DFT results

We ran PBEsol on K2SrZn2Se3S (space group #1) (P1-ordered, unlike-pair fraction 44%) (remark: doubtful: it relaxed to a cell whose proportions differ from the given one's by over 8%) and found that its me* is 0.23 m0. We ran r2SCAN+rVV10 on Ba4TiSb4 (space group #137) and found that its me* is 1.00 m0. We ran r²SCAN on KNbS2 (space group #194) and found that its me* is 0.86 m0. We ran r²SCAN on YScO2(O2) (space group #8) and found that its me* is 2.20 m0.